PBEsol+DMFT run on Pt7Ni (space group Fm-3m), ε = -3% along [111], all other strain components zero finished: Sommerfeld coefficient γ = 37.344 mJ/(mol K²)
PBEsol+DMFT run on Co4Pd (11-20) surface (space group R-3m), 5.1 Å thick finished: Sommerfeld coefficient γ = 149.60 mJ/(mol K²)
PBEsol+DMFT run on NiCo5Ge3 (space group P63/mcm), under 6 GPa finished: Sommerfeld coefficient γ = 43.137 mJ/(mol K²)
PBEsol+DMFT run on ThCr2Si2-type ErFe2Ge2 (100) surface (space group I4/mmm), 3.9 Å thick finished: Sommerfeld coefficient γ = 62.95 mJ/(mol K²)
PBEsol+DMFT run on CoPdNi (space group Imm2) finished: Sommerfeld coefficient γ = 98.73 mJ/(mol K²)
PBEsol+DMFT run on WVSi2C4 (space group P3m1) finished: Sommerfeld coefficient γ = 7.184 mJ/(mol K²)
PBEsol+DMFT run on CoWP2 (11-20) surface (space group P63/mmc), 6.5 Å thick finished: Sommerfeld coefficient γ = 9.176 mJ/(mol K²)
PBEsol+DMFT run on 2H-VSe2 finished: Sommerfeld coefficient γ = 15.609 mJ/(mol K²)